Simulation summary

| Compound | Space group | Functional | Remark | Result |
|---|---|---|---|---|
| magnesium silver molybdenum selenide (MgAg2MoSe4) | I-4, No. 82 | HSE12s | not the ground state | magnetic moment 2.0 μB per formula unit |
| Sc2O2Se | I4/mmm, No. 139 | r2SCAN+rVV10 | - | magnetic moment 0.00 μB/formula unit |
| Fe8Al3 intermetallic | R-3m, No. 166 | r²SCAN | - | total spin moment 19.46 μB per formula unit |
| VH4O2BrCl | Cm, No. 8 | PBEsol+SOC | not the ground state | total spin moment per formula unit 3.00 μB |
| Nb2PbB3 | Cmmm | r²SCAN | - | total spin moment per formula unit 0.00 μB |
| Ti3Ge | I-4 | r²SCAN | the magnetic order is undecided | net magnetic moment 0.00 μB per formula unit |
| hexagonal FeGe | P6/mmm | r²SCAN | other calculations of this phase find no net moment | magnetic moment 2.20 μB/formula unit |
| GaAl3N4 | Pm | r²SCAN | - | total magnetic moment per formula unit 0.00 μB |
| RbCuHfTe3 | P21/m | r2SCAN+rVV10 | - | magnetic moment 0.00 μB/formula unit |
| AgNOF4 | P21/c | r²SCAN | - | total magnetization per formula unit 0.00 μ_B |
| magnesium cadmium zinc arsenide (Mg7Cd3Zn2As8) | Pmm2, No. 25 | r²SCAN | - | net magnetic moment 0.00 μB per formula unit |
| indium monoantimonide | P63/mmc, No. 194 | r²SCAN | - | total spin moment per formula unit 0.00 μB |
| WReS3Se | P3m1 | PBE+D3(BJ) | another spin order may be lower | total magnetic moment 0.57 μB per formula unit |
| potassium gallium selenide (KGaSe2) | I4/mcm, No. 140 | HSE | - | total magnetic moment per formula unit 0.00 μB |
| strontium yttrium scandium oxide (Sr3YScO6) | R-3c, No. 167 | r²SCAN | - | net moment per formula unit 0.00 μB |
| K5Se3 | I4/m | r²SCAN | - | net magnetic moment 0.00 μB/formula unit |
| Ti2CoCu intermetallic | P3m1, No. 156 | r²SCAN | - | net moment per formula unit 0.01 μB |
| CoNiAl2 | Fm-3m | PBEsol+SOC | - | net magnetic moment 0.40 μB/formula unit |
| TaFe4Au intermetallic | F-43m, No. 216 | vdW-DF-C09 | - | total magnetic moment 6.19 μB per formula unit |
| rock-salt columbium carbide | - | r²SCAN | - | net magnetic moment 0.00 μB/formula unit |
| Ge4S5 | Immm | r2SCAN+rVV10 | - | total spin moment 0.00 μB/formula unit |
| CoBO3 | P-1, No. 2 | r2SCAN+U | - | magnetic moment per formula unit 0.00 μB |
| NaGeB3 | R-3m, No. 166 | r²SCAN | - | magnetic moment 0.00 μB/formula unit |
| NaLaMgTeO6 | R3, No. 146 | r²SCAN | - | total magnetization per formula unit 0.00 μ_B |